First-principles data

Calculations on SrLa12Co6 (space group Im-3) with DFT (r2SCAN) yield a density of states at the Fermi level of 0.78 per eV per atom.

Calculations on Ti4BTe2 (space group I4/m) with DFT (r2SCAN) yield a density of states at the Fermi level of 0.31 per eV per atom.

With DFT (r2SCAN), we obtain for Ni15ZnGe4 (space group P4/mmm, No. 123) a density of states at the Fermi level of 0.54 per eV per atom.

With DFT (r2SCAN), we obtain for Mn5Al2SiB2 (space group P4/mbm, No. 127) a density of states at the Fermi level of 0.42 per eV per atom.

With DFT (r2SCAN), we obtain for KCm2F8 (space group C2/m, No. 12) a density of states at the Fermi level of 0.63 per eV per atom.

With r2SCAN+rVV10, we obtain for Y6SiTe5 (space group C2/m, No. 12) a density of states at the Fermi level of 0.48 per eV per atom.

Calculations on Zr2Rh12P7 (space group P-3) with DFT (r2SCAN) yield a density of states at the Fermi level of 0.65 per eV per atom.

Calculations on RhPt12Sn3 (space group P4/mmm, No. 123) with DFT (r2SCAN) yield a density of states at the Fermi level of 0.74 per eV per atom.

With DFT (r2SCAN), we obtain for Ca3GaGe2 (space group Pnma, No. 62) a density of states at the Fermi level of 0.51 per eV per atom.

With DFT (r2SCAN), we obtain for LiYbPd2Sn4 (space group Amm2, No. 38) a density of states at the Fermi level of 0.43 per eV per atom.

With DFT (r2SCAN), we obtain for YSc2Ag (space group Immm, No. 71) a density of states at the Fermi level of 1.32 per eV per atom.

Calculations on Sc5TiZn4 (space group P4/mmm, No. 123) with DFT (r2SCAN) yield a density of states at the Fermi level of 0.69 per eV per atom.

With DFT (r2SCAN), we obtain for MnPd4Au3 (space group I4/mmm, No. 139) a density of states at the Fermi level of 0.37 per eV per atom.

Calculations on AuZn6Ga12 (space group R-3, No. 148) with DFT (r2SCAN) yield a density of states at the Fermi level of 0.27 per eV per atom.

Calculations on US4I (space group P-1, No. 2) with r2SCAN+rVV10 yield a density of states at the Fermi level of 0.19 per eV per atom.

Calculations on Y2Cu3ZnGa4 (space group P-4m2, No. 115) with DFT (r2SCAN) yield a density of states at the Fermi level of 0.36 per eV per atom.

With DFT (r2SCAN), we obtain for Ba2NiIrIn4 (space group Amm2, No. 38) a density of states at the Fermi level of 0.51 per eV per atom.

Calculations on Ba6Bi6O17 (space group Immm, No. 71) with DFT (r2SCAN) yield a density of states at the Fermi level of 0.11 per eV per atom.

Calculations on Y3Mg3RhPt2 (space group P-62m) with DFT (r2SCAN) yield a density of states at the Fermi level of 0.60 per eV per atom.

Calculations on Ni3RhPt4 (space group I4/mmm, No. 139) with DFT (r2SCAN) yield a density of states at the Fermi level of 1.16 per eV per atom.

Calculations on ZrRu3B2 (space group P6/mmm, No. 191) with DFT (r2SCAN) yield a density of states at the Fermi level of 0.79 per eV per atom.

With DFT (r2SCAN), we obtain for Nb2FeCo3 (space group P6_3/mmc, No. 194) a density of states at the Fermi level of 1.11 per eV per atom.

Calculations on YbNi2 (space group Fd-3m) with DFT (r2SCAN) yield a density of states at the Fermi level of 1.66 per eV per atom.

With r2SCAN+rVV10, we obtain for Cs2Pd2NpTe4 (space group C2/m, No. 12) a density of states at the Fermi level of 0.55 per eV per atom.